Q: What does r²SCAN give for the Mn2ReGeC (100) surface in P4/mmm?
A: The surface energy is 1.08 J/m².

Q: What does HSE06 give for ordered Cd0.25Zn0.75S0.5Se0.5 in Cmm2 (fixed PbZn3S2Se2 cell)?
A: The calculated band gap is 1.79 eV.

Task: estimate the r2SCAN+U result for BaMnP2O8 in C2/m (600 K).
Answer: median speed (heat carriers along the worst direction) 2.3 km/s and median lifetime (heat carriers along the worst direction) 2.9 ps

Q: What does r2SCAN + SOC give for Ni9CrV2 in P4/mmm?
A: The spin magnetisation is 0.38 T.

Task: estimate the AM05 result for MgPt2Ni in Cmmm.
Answer: lowest optical phonon at the zone centre (negative if imaginary) 68.43 cm⁻¹

Task: estimate the r2SCAN-L result for AlGa2BiN4 in Aem2 (remark: doubtful: it includes the strain energy of another functional's geometry).
Answer: energy relative to the I-4 order 3.049 meV/atom

Q: What does r2SCAN+rVV10 give for C8H16CuIN2 in C2221?
A: The distance to the next valence band is 0.05 eV.

Q: What does r2SCAN+U give for the NbTiO4 (100) surface in I41md (outermost layer O, subsurface TiNbO2)?
A: The surface energy is 0.83 J/m².

Task: estimate the r2SCAN+rVV10 result for the BiMnBaF (100) surface in P4/nmm (outermost layer BiMnBaF, subsurface BiMnBaF).
Answer: surface energy 0.81 J/m²

Task: estimate the r²SCAN result for RhBaGe in P21/c.
Answer: energy of formation -0.75 eV per atom

Task: estimate the r²SCAN result for Sr2CaAmO6 in P21/c.
Answer: sizes of spin moments (with spin-orbit coupling, Am) 2.95 μB and net spin moment (with spin-orbit coupling) 2.88 μB per formula unit

Q: What does r²SCAN give for non-crystalline In0.55Zn0.45O1.275 (remark: a learned potential made the glass)?
A: The static dielectric constant is 14.875.